Simulation summary

tetragonal Bi₂SnSr [I4/mmm] by DFT (PBEsol) => volume of the unit cell (16 atoms) 483.4 Å³
Ba3HfSn2O9 [P4/mmm] by r2SCAN meta-GGA => volume of the unit cell (Z = 1) 213.9 Å³
tetragonal InScN₂ [P4̄m2] by SCAN+rVV10 => volume of the unit cell (4 atoms) 59.64 Å³
trigonal BiBaO₃ [P3̄] by r2SCAN meta-GGA => volume of the unit cell 391.6 Å³, number of formula units Z 4, volume per atom 19.58 Å³
In3O3(BO3) [R3] by r2SCAN meta-GGA => volume of the unit cell (hexagonal axes) 359.7 Å³, number of formula units Z 3, volume per atom 11.99 Å³
orthorhombic RhTi [Cmcm] by r2SCAN meta-GGA => volume of the unit cell 241.3 Å³, number of formula units Z 8
orthorhombic OsReB₄ [Pmma] by r2SCAN meta-GGA => volume of the unit cell (Z = 2) 108.2 Å³
tetragonal WCs₃F₆ [P4/mnc] by r²SCAN+U => volume of the unit cell 447.4 Å³, number of atoms in the cell 20
monoclinic MnCl₂ [C2/m] by rev-vdW-DF2 => volume of the unit cell 133.5 Å³, number of atoms in the cell 6
cubic ZnLa₂Mg [Fm3̄m] by r2SCAN meta-GGA => volume of the unit cell 459.3 Å³, number of formula units Z 4
tetragonal Li₂NaKTe₂ [P4mm] by WC => volume of the unit cell (6 atoms) 163.4 Å³
hexagonal Ti₃Mg₂O₈ [P6₃mc] by r2SCAN meta-GGA => volume of the unit cell (26 atoms) 283.1 Å³
Ni3Sn [P63/mmc] by MS0 => volume of the unit cell (8 atoms) 98.31 Å³, volume per atom 12.29 Å³
orthorhombic FeCd₃Ge₂O₈ [Pmc2₁] by PBE+U => volume of the unit cell (28 atoms) 384.7 Å³
orthorhombic SnNiRuSi [Pmn2₁] by SevenNet-l3i5 (machine-learned potential) => volume of the unit cell 126.8 Å³, number of formula units Z 2, volume per atom 15.85 Å³
2H-ZnS by r2SCAN meta-GGA => volume of the unit cell 77.72 Å³, number of atoms in the cell 4
tetragonal Pd₃Mg₂Ca [P4/mmm] by DFT (PBEsol) => volume of the unit cell (Z = 1) 103.3 Å³
rhombohedral CdGe₃S₄ [R3m] by DFT (PBE) => volume of the unit cell (hexagonal axes, Z = 3) 504.2 Å³, volume per atom 21.01 Å³
trigonal CdSrBaF₆ [P3m1] by r2SCAN meta-GGA => volume of the unit cell (Z = 1) 146.2 Å³
hexagonal GaRh₃ [P6₃/mmc] by r²SCAN+SOC => volume of the unit cell (8 atoms) 110.2 Å³
monoclinic BeLi₂B₂O₅ [C2] by HSE06 hybrid DFT => volume of the unit cell 140.8 Å³, number of atoms in the cell 20, volume per atom 7.040 Å³
CsCl-type LiAu [Pm-3m] by PET-MAD-S 1.6 (machine-learned potential) => volume of the unit cell 29.99 Å³, number of atoms in the cell 2
tetragonal SnGa₃Pd₂Sc₆ [I4mm] by DFT (PBEsol) => volume of the unit cell 447.1 Å³, number of formula units Z 2
rhombohedral Be₄NaSb₃ [R3̄m] by DFT (PBEsol) => volume of the unit cell (hexagonal axes, 24 atoms) 476.9 Å³, volume per atom 19.87 Å³